{"formula": "Y2 Zn17", "sg": "R-3m, no. 166", "xc": "r²SCAN", "unit-cell volume (hexagonal axes, 57 atoms) [Å³]": 881.7, "volume per atom [Å³]": 15.47}
{"formula": "Ga3 S8 Tl1 Zn2", "sg": "P-4, no. 81", "xc": "r2SCAN+rVV10", "unit-cell volume [Å³]": 303.2, "number of formula units Z": 1}
{"formula": "Al1 Co1 Ge1 Sc2", "sg": "C2/m, no. 12", "xc": "GGA-PBEsol", "unit-cell volume (Z = 4) [Å³]": 339.0}
{"formula": "AlSb (aluminum antimonide)", "xc": "MACE-MPA-0 (a learned potential that was trained on PBE), at its own relaxed structure and not DFT's", "unit-cell volume [Å³]": 239.3, "number of atoms in the cell": 8}
{"formula": "CsLa24O36", "sg": "C2/m", "xc": "r²SCAN", "unit-cell volume [Å³]": 2344, "number of formula units Z": 2}
{"formula": "LiFe2ZnAs2", "sg": "P4mm", "xc": "GGA-PBE", "unit-cell volume (Z = 1) [Å³]": 86.11}
{"formula": "PbS", "sg": "Cmcm", "xc": "GGA-PBEsol", "unit-cell volume (8 atoms) [Å³]": 201.1, "volume per atom [Å³]": 25.14}
{"formula": "Co3 Ge2 Si1 Ti3", "sg": "P-6, no. 174", "xc": "MACE-MPA-0 (machine-learned potential)", "unit-cell volume (Z = 1) [Å³]": 121.9}
{"formula": "Be1 Eu2 Si3", "sg": "Fmmm, no. 69", "xc": "r²SCAN", "unit-cell volume (48 atoms) [Å³]": 967.2}
{"formula": "Ge1 V1 Zr1", "sg": "I4/mmm, no. 139", "xc": "HISS", "unit-cell volume (Z = 4) [Å³]": 198.6}
{"formula": "Cd1 Hg1 Se6 Zn4", "sg": "P3m1, no. 156", "xc": "r²SCAN", "unit-cell volume (Z = 1) [Å³]": 297.0, "volume per atom [Å³]": 24.75}
{"formula": "Mo2WAl", "sg": "P4/mmm", "xc": "optB88-vdW", "unit-cell volume [Å³]": 62.69, "number of atoms in the cell": 4, "volume per atom [Å³]": 15.67}
{"formula": "Be1 Mg3 Se4", "sg": "R3m, no. 160", "xc": "HSE", "unit-cell volume (hexagonal axes, 24 atoms) [Å³]": 575.2}
{"formula": "CsMnSbO4", "sg": "P4/nmm", "xc": "r2SCAN+U", "unit-cell volume [Å³]": 214.6, "number of atoms in the cell": 14}
{"formula": "Zn2SbNi3O8", "sg": "R-3m", "xc": "PET-OMat-S (machine-learned potential)", "remark": "not the ground state", "unit-cell volume (hexagonal axes) [Å³]": 467.2, "number of formula units Z": 3, "volume per atom [Å³]": 11.12}
{"formula": "Ge1 Sb1 Sc1 Se5 Sn1", "sg": "P3m1, no. 156", "xc": "rVV10", "unit-cell volume [Å³]": 236.1, "number of formula units Z": 1}
{"formula": "As1 In2 P1", "sg": "R-3m, no. 166", "xc": "PET-OMat-S (machine-learned potential)", "unit-cell volume (hexagonal axes) [Å³]": 269.6, "number of formula units Z": 3}
{"formula": "GdFeO3-type erbium aluminate", "xc": "r2SCAN0", "unit-cell volume (20 atoms) [Å³]": 196.4}
{"formula": "Li2C2O4 (lithium oxalate)", "sg": "P21/c, no. 14", "xc": "r²SCAN", "unit-cell volume (Z = 2) [Å³]": 149.0}
{"formula": "Au1 Ir1 Sn2 Zr2", "sg": "R3m, no. 160", "xc": "r2SCAN+D3(BJ)-ATM", "unit-cell volume (hexagonal axes, 18 atoms) [Å³]": 392.4}
{"formula": "cubic potassium cadmium fluoride", "xc": "RPBE", "unit-cell volume (5 atoms) [Å³]": 93.23}
{"formula": "Ag1 Ga1 Sc1", "sg": "P63/mmc, no. 194", "xc": "r2SCAN+D3(BJ)-ATM", "unit-cell volume (6 atoms) [Å³]": 108.7, "volume per atom [Å³]": 18.12}
{"formula": "BaThO3 (barium thorate)", "sg": "I4/mcm, no. 140", "xc": "r²SCAN", "unit-cell volume (20 atoms) [Å³]": 367.8}
{"formula": "Ga4 Y1", "sg": "Imma, no. 74", "xc": "r²SCAN", "unit-cell volume [Å³]": 374.1, "number of atoms in the cell": 20, "volume per atom [Å³]": 18.70}